Calculated properties

formula	space group	theory	result
BaPb3	R-3m, rhombohedral	PET-MAD-S 1.6 (machine-learned potential)	conventional cell volume (hexagonal axes, Z = 9) 1235 Å³; volume per atom 34.32 Å³
ordered Sn0.5GeSi1.5N4	Pm, monoclinic	SevenNet-0 (machine-learned potential)	conventional cell volume (14 atoms) 172.2 Å³
BaSrNiO4	Cmcm	PET-OMat-S (machine-learned potential)	conventional cell volume 406.1 Å³; number of atoms in the cell 28
ReSTe	R3m, rhombohedral	optB88-vdW	conventional cell volume (hexagonal axes, 9 atoms) 194.9 Å³
elemental lithium	Im-3m, cubic	GGA-PBEsol	conventional cell volume 39.53 Å³; number of atoms in the cell 2
Ti2TaWN2	P4mm, tetragonal	GGA-PBEsol	conventional cell volume 72.19 Å³; number of formula units Z 1
ordered Ba0.2Ca0.8Te0.4Se0.6	Cm, monoclinic	PET-OMAD-S (machine-learned potential)	conventional cell volume (20 atoms) 592.3 Å³
Sr2(VO)3(SeO3)5	Pnma, orthorhombic	PBE0	conventional cell volume 1658 Å³; number of formula units Z 4
vacancy-ordered double perovskite Rb2PdCl6	Fm-3m	r²SCAN	conventional cell volume 979.5 Å³; number of atoms in the cell 36
CoPI	Pca21	rev-vdW-DF2	conventional cell volume 256.2 Å³; number of formula units Z 4
CeAu2Ga2	I4/mmm, tetragonal	LDA	conventional cell volume (10 atoms) 193.3 Å³
half-Heusler HfNiSn	F-43m	r²SCAN	conventional cell volume 223.5 Å³; number of formula units Z 4